| Compound | Space group | Functional | Remark | Result |
|---|---|---|---|---|
| WMo2S6 | P3m1 | HSE06 with spin–orbit coupling | - | intrinsic carrier concentration at 900 K 1.7e+16 cm^-3 |
| Ba2Bi2O5(100)/SiSe2(110) stack | - | r2SCAN+rVV10 with HSE06 band edges | - | band offset VBM(Ba2Bi2O5) − VBM(SiSe2) 0.80 eV; band offset CBM(Ba2Bi2O5) − CBM(SiSe2) 0.88 eV |
| YVN2 | P63/mmc | HSE06 hybrid DFT | - | theoretical minimum direct band gap 0.87 eV |
| C9H11ClFNPd | P-1 | r2SCAN+rVV10 | - | E_hull 219 meV/atom; cohesive energy Ec 4.62 eV atom⁻¹; ρ 2.09 g/cm3 |
| ZrO2–HfTi interface | - | r2SCAN with HSE06 band edges | a learned potential made the glass; doubtful | barrier height ΦBp 4.22 eV |
| C16H20FeN14S2 | P-1 | r2SCAN+rVV10 | - | bulk elastic modulus 19 GPa |
| Sc2Ge2Te5 | R-3m | r2SCAN+rVV10 | - | heat of formation -0.7 eV atom⁻¹ |
| Ca3Pd7As4 | C2/m | r2SCAN meta-GGA | - | heat of formation -0.8 eV atom⁻¹ |